r2SCAN+rVV10 run on tetragonal LaNi2P2 (I4/mmm) finished: unit cell volume (10 atoms) = 152.7 Å³
SevenNet-l3i5 (machine-learned potential) run on orthorhombic ZnSn2O5 (Cmcm) finished: unit cell volume (32 atoms) = 437.3 Å³
r2SCAN+rVV10 run on LaFeSi2 (C2/m) finished: unit cell volume = 143.4 Å³, number of atoms in the cell = 8
r2SCAN run on tetragonal SrMgMn2Sn2 (P4/nmm) finished: unit cell volume = 311.5 Å³, number of atoms in the cell = 12
SOGGA run on tetragonal TiZrBi (I4/mmm) finished: unit cell volume (12 atoms) = 256.2 Å³
PET-OMAD-S (machine-learned potential) run on TlGaTe2 (I4/mcm) finished: unit cell volume = 470.7 Å³, number of formula units Z = 4
r2SCAN run on orthorhombic Ta2V3Mo3 (Immm) finished: unit cell volume (16 atoms) = 244.3 Å³, volume per atom = 15.27 Å³
r2SCAN run on orthorhombic HfCoSi2 (Pmmm) finished: unit cell volume = 55.00 Å³, number of atoms in the cell = 4
r2SCAN run on galenobismutite (PbBi2S4) finished: unit cell volume = 730.8 Å³, number of atoms in the cell = 28, volume per atom = 26.10 Å³
r2SCAN run on orthorhombic Li4CdO3 (Imm2) finished: unit cell volume = 167.8 Å³, number of atoms in the cell = 16
BEEF-vdW run on cubic NaPbRhH6 (F-43m) finished: unit cell volume = 419.5 Å³, number of atoms in the cell = 36
r2SCAN run on orthorhombic Y6Pd2Sn (Immm) finished: unit cell volume = 975.6 Å³, number of atoms in the cell = 36